Simulation summary

1. Nb₂Co₃Mo in R-3m, rhombohedral: DFT (r2SCAN) cell volume (hexagonal axes) 244.1 Å³, number of formula units Z 3
2. Be in P6₃/mmc, hexagonal: PET-MAD-S 1.6 (machine-learned potential) cell volume V (2 atoms) 15.94 Å³, volume per atom 7.969 Å³
3. Ni4Pd11ZnSe2 in Pmmm: DFT (r2SCAN) conventional cell volume 267.8 Å³, number of formula units Z 1
4. Zr3Cr2C2N3 in R3m: DFT-PBEsol unit cell volume (hexagonal axes, Z = 3) 322.7 Å³
5. BaCrRuH₆ in Cc, monoclinic: DFT (r2SCAN) unit cell volume 411.1 Å³, number of atoms in the cell 36
6. RhNiCu2Al4 in Imm2: DFT-PBEsol unit cell volume 405.3 Å³, number of formula units Z 4
7. KMgSbBr4Cl2 in C2: OFR2 volume of the unit cell (18 atoms) 565.3 Å³
8. Ta₂Ni₂Sn in Cmmm, orthorhombic: DFT (r2SCAN) volume of the conventional unit cell 154.2 Å³, number of atoms in the cell 10, volume per atom 15.42 Å³